First-principles data

We ran HSE06 on O at an interstitial site adjacent to N incorporated on the C sublattice in 4H-SiC (remark: shallow levels aren't counted) and found that its highest stable charge state q_max is 1 e and its most negative stable charge state is -1 e.
When S incorporated on the O sublattice adjacent to Ca incorporated on the Hf sublattice in monoclinic HfO₂ in No. 14 is calculated with HSE06 (remark: the host may rearrange around Ca_Hf–S_O(+6); Ca_Hf–S_O(+6) may not be converged; shallow levels aren't counted), the highest stable charge state q_max is 6 e.